r²SCAN predicts that orthorhombic As2 Au1 Sm1 in Cmce, orthorhombic has a partial DOS of Sm 5d states at EF per eV and Sm atom of 0.10, a partial DOS of Au 5d states at EF per eV and Au atom of 0.041, a partial DOS of As 4s states at EF per eV and As atom of 0.019 and a partial DOS of As 4p states at EF per eV and As atom of 0.19. r²SCAN predicts that tetragonal Al1 Ga2 Ti9 in P4/mmm, tetragonal has a partial DOS of Ti 3d states at EF per eV and Ti atom of 0.99, a partial DOS of Ga 4s states at EF per eV and Ga atom of 0.013, a partial DOS of Ga 4p states at EF per eV and Ga atom of 0.18 and a partial DOS of Al 3p states at EF per eV and Al atom of 0.16. r²SCAN predicts that hexagonal Co3 Ni1 in P63/mmc, hexagonal has a partial DOS of Co 3d states at EF per eV and Co atom of 0.42 and a partial DOS of Ni 3d states at EF per eV and Ni atom of 0.37. r²SCAN gives V4MoMn3 in P4/mmm a partial DOS of V 3d states at EF per eV and V atom of 0.34, a partial DOS of Mo 4d states at EF per eV and Mo atom of 0.23 and a partial DOS of Mn 3d states at EF per eV and Mn atom of 0.27. r²SCAN gives SrPd6Ge4 in P-6m2 a partial DOS of Sr 4d states at EF per eV and Sr atom of 0.36, a partial DOS of Pd 4d states at EF per eV and Pd atom of 0.22, a partial DOS of Ge 4s states at EF per eV and Ge atom of 0.037 and a partial DOS of Ge 4p states at EF per eV and Ge atom of 0.37. r²SCAN predicts that rhombohedral Co17 La1 Y1 in R3m, rhombohedral has a partial DOS of La 5d states at EF per eV and La atom of 0.46, a partial DOS of La 4f states at EF per eV and La atom of 0.086, a partial DOS of Y 4d states at EF per eV and Y atom of 0.55 and a partial DOS of Co 3d states at EF per eV and Co atom of 0.85. r²SCAN predicts that hexagonal Al3 Ca1 Sc5 in P63/mcm, hexagonal has a partial DOS of Ca 3d states at EF per eV and Ca atom of 0.27, a partial DOS of Sc 3d states at EF per eV and Sc atom of 1.05 and a partial DOS of Al 3p states at EF per eV and Al atom of 0.17. r²SCAN gives tetragonal Ca1 Ge2 Ni1 Rh1 in I-4m2, tetragonal a partial DOS of Ca 3d states at EF per eV and Ca atom of 0.31, a partial DOS of Ni 3d states at EF per eV and Ni atom of 0.74, a partial DOS of Rh 4d states at EF per eV and Rh atom of 0.67, a partial DOS of Ge 4s states at EF per eV and Ge atom of 0.030 and a partial DOS of Ge 4p states at EF per eV and Ge atom of 0.37. r2SCAN+U predicts that monoclinic As2 O8 V1 Yb1 in C2/m, monoclinic has a partial DOS of Yb 5d states at EF per eV and Yb atom of 0.007, a partial DOS of Yb 4f states at EF per eV and Yb atom of 4.63, a partial DOS of V 3d states at EF per eV and V atom of 1.26, a partial DOS of As 4s states at EF per eV and As atom of 0.006, a partial DOS of As 4p states at EF per eV and As atom of 0.011 and a partial DOS of O 2p states at EF per eV and O atom of 0.069. r²SCAN predicts that monoclinic La3 O12 Rh4 Sr1 in Pm, monoclinic has a partial DOS of Sr 4d states at EF per eV and Sr atom of 0.038, a partial DOS of La 5d states at EF per eV and La atom of 0.049, a partial DOS of La 4f states at EF per eV and La atom of 0.016, a partial DOS of Rh 4d states at EF per eV and Rh atom of 1.02 and a partial DOS of O 2p states at EF per eV and O atom of 0.21. r²SCAN gives Ba3Sr3AgIn2 in P-62m a partial DOS of Ba 5d states at EF per eV and Ba atom of 0.91, a partial DOS of Sr 4d states at EF per eV and Sr atom of 0.47, a partial DOS of Ag 4d states at EF per eV and Ag atom of 0.017, a partial DOS of In 5s states at EF per eV and In atom of 0.028 and a partial DOS of In 5p states at EF per eV and In atom of 0.89. r²SCAN gives CaZrIr in P4/nmm a partial DOS of Ca 3d states at EF per eV and Ca atom of 0.65, a partial DOS of Zr 4d states at EF per eV and Zr atom of 1.54 and a partial DOS of Ir 5d states at EF per eV and Ir atom of 0.41. r²SCAN predicts that tetragonal Ca1 Ga2 Pt4 in P42/mnm, tetragonal has a partial DOS of Ca 3d states at EF per eV and Ca atom of 0.22, a partial DOS of Pt 5d states at EF per eV and Pt atom of 0.33, a partial DOS of Ga 4s states at EF per eV and Ga atom of 0.11 and a partial DOS of Ga 4p states at EF per eV and Ga atom of 0.26. r²SCAN gives orthorhombic Cu2 In1 Y1 in Pmma, orthorhombic a partial DOS of Y 4d states at EF per eV and Y atom of 1.03, a partial DOS of Cu 3d states at EF per eV and Cu atom of 0.16, a partial DOS of In 5s states at EF per eV and In atom of 0.041 and a partial DOS of In 5p states at EF per eV and In atom of 0.46. r²SCAN gives tetragonal Pd6 Sn1 Ti1 in P4/mmm, tetragonal a partial DOS of Ti 3d states at EF per eV and Ti atom of 0.43, a partial DOS of Pd 4d states at EF per eV and Pd atom of 0.11, a partial DOS of Sn 5s states at EF per eV and Sn atom of 0.019 and a partial DOS of Sn 5p states at EF per eV and Sn atom of 0.36. r²SCAN gives rhombohedral Mg3 Rh4 Si1 in R-3m, rhombohedral a partial DOS of Rh 4d states at EF per eV and Rh atom of 0.37 and a partial DOS of Si 3p states at EF per eV and Si atom of 0.22.